Compound, Symmetry, Method, Second-order elastic constant C11 [GPa], Second-order elastic constant C12 [GPa], Second-order elastic constant C13 [GPa], Second-order elastic constant C33 [GPa], Second-order elastic constant C44 [GPa], Second-order elastic constant C14 [GPa]
CaIn₂Ge₂, P3̄m1, r²SCAN, 107, 36.1, 26.1, 77.3, 26.2, 0.3